Computed values

Crystal, Symmetry, Theory, Remark, Result
trigonal Cs₂TiF₆, "P3̄m1, No. 164", DFT-PBEsol, -, unit cell volume (9 atoms) 163.7 Å³
BaCaBO3F, P-6, DFT-r2SCAN, -, unit cell volume (7 atoms) 104.1 Å³; volume per atom 14.87 Å³
hexagonal ErSH, "P6̄m2, No. 187", DFT-PBEsol, -, unit cell volume (Z = 1) 42.41 Å³
trigonal CuBiSb₂, "P3̄, No. 147", r²SCAN+rVV10, -, unit cell volume 647.0 Å³; number of formula units Z 6; volume per atom 26.96 Å³
monoclinic ZnAs₂, -, r²SCAN+rVV10, -, unit cell volume (24 atoms) 550.1 Å³
tetragonal LaAu₂, "I4/mmm, No. 139", r²SCAN+rVV10, -, unit cell volume (Z = 2) 140.6 Å³
monoclinic SnSi₃, "P2₁/m, No. 11", optB88-vdW, -, unit cell volume 193.6 Å³; number of formula units Z 2
Ruddlesden-Popper Ba₂SnO₄, "I4/mmm, No. 139", DFT-r2SCAN, -, unit cell volume (Z = 2) 230.3 Å³
B2 MgLa, -, PET-OMAD-S (machine-learned potential), -, unit cell volume (2 atoms) 60.08 Å³
orthorhombic AlB₃N₄, "Pmm2, No. 25", GFN1-xTB (tight binding), doubtful: it relaxed to a cell whose proportions differ from the given one's by over 8%, unit cell volume (Z = 1) 92.09 Å³
orthorhombic TaGaSi, "Fdd2, No. 43", DFT-r2SCAN, -, unit cell volume 367.9 Å³; number of atoms in the cell 24
TaMoSe4, Pmmn, PBE+D3(BJ), -, unit cell volume 245.0 Å³; number of atoms in the cell 12
Li2Mo4O13, P-1, DFT-r2SCAN, -, unit cell volume (57 atoms) 751.3 Å³
tetragonal Mo₅W₄Al, "P4/mmm, No. 123", EAM (force field), -, unit cell volume (Z = 1) 159.9 Å³
orthorhombic Pb₂ZnO₃, "Immm, No. 71", DFT-r2SCAN, -, unit cell volume 186.0 Å³; number of formula units Z 2; volume per atom 15.50 Å³
Pd2RhSe6, P-31m, DFT-r2SCAN, -, unit cell volume 183.0 Å³; number of formula units Z 1
Hf3TiO8, Amm2, PET-OMAD-S (machine-learned potential), -, unit cell volume 254.3 Å³; number of formula units Z 2
tetragonal Ba₂ZrNbO₆, "P4/mmm, No. 123", MACE-MPA-0 (machine-learned potential), -, unit cell volume 148.7 Å³; number of atoms in the cell 10
rhombohedral Pd₃Sn₂S₂, "R3̄m, No. 166", DFT-r2SCAN, -, unit cell volume (hexagonal axes) 410.3 Å³; number of atoms in the cell 21
SnGeTeSe, Cm, SevenNet-0 (machine-learned potential), -, unit cell volume 465.4 Å³; number of formula units Z 4
body-centered cubic Mo, -, CHGNet 0.3.0 (machine-learned potential), -, unit cell volume 31.82 Å³; number of atoms in the cell 2
PbZn4Te2Se3, Cm, rev-vdW-DF2, -, unit cell volume 566.9 Å³; number of atoms in the cell 20
monoclinic C₁₀H₄Bi₂S₂, "P2₁/c, No. 14", r²SCAN+D3(BJ), -, unit cell volume (Z = 2) 510.3 Å³; volume per atom 14.18 Å³
rhombohedral Al₃B₂P₄Sb, "R3m, No. 160", DFT-HSE06, -, "unit cell volume (hexagonal axes, Z = 3) 542.9 Å³"
AuWSe3, P-1, r²SCAN+rVV10, -, unit cell volume 685.2 Å³; number of formula units Z 6
alpha-NaSbS₂, -, DFT-PBE, -, unit cell volume 397.4 Å³; number of atoms in the cell 16
SiGeO4, F-43m, DFT-PBEsol, -, unit cell volume (24 atoms) 453.6 Å³
hexagonal Mo₃AgS₃, "P6₃/m, No. 176", GFN1-xTB (tight binding), -, unit cell volume (Z = 2) 254.6 Å³
tetragonal AuZnAl₄, "I4₁/amd, No. 141", DFT-PBEsol, -, unit cell volume 421.1 Å³; number of formula units Z 4
face-centered cubic Pd, -, r²SCAN+SOC, -, unit cell volume 59.79 Å³; number of atoms in the cell 4; volume per atom 14.95 Å³
hexagonal Al₅O₈, "P6₃mc, No. 186", DFT-r2SCAN, -, unit cell volume (26 atoms) 237.6 Å³
SrHg2Ga2, P4/nmm, PET-OMat-S (machine-learned potential), -, unit cell volume (Z = 2) 250.8 Å³; volume per atom 25.08 Å³